With r2SCAN, we obtain for monoclinic CaZnSiO4·H2O (Cc, no. 9) a unit-cell volume of 427.2 Å³ and a number of atoms in the cell of 40.
Calculations on tetragonal CsNaPb2I6 (P4/mmm, no. 123) with PBE yield a unit-cell volume of 525.9 Å³ and a number of formula units Z of 1.
With PBEsol, we obtain for orthorhombic InBi3S2SeTe3 (Imm2, no. 44) a unit-cell volume (20 atoms) of 558.7 Å³ and a volume per atom of 27.94 Å³.
With PET-OMat-S (machine-learned potential), we obtain for rhombohedral Cu5Si (R32, no. 155) a unit-cell volume (hexagonal axes, 18 atoms) of 213.1 Å³.
Calculations on monoclinic Y6Ge2SiTe3 (C2/m, no. 12) with r2SCAN+rVV10 yield a unit-cell volume (Z = 2) of 656.9 Å³.
Calculations on rhombohedral Ca2BiInO6 (R-3, no. 148) with r2SCAN yield a unit-cell volume (hexagonal axes, Z = 3) of 408.6 Å³ and a volume per atom of 13.62 Å³.
Calculations on cubic KNaCaSn (F-43m, no. 216) with PET-MAD-S 1.6 (machine-learned potential) yield a unit-cell volume (16 atoms) of 485.0 Å³ and a volume per atom of 30.31 Å³.
With SCAN, we obtain for zinc-blende LiI a unit-cell volume of 261.2 Å³ and a number of atoms in the cell of 8.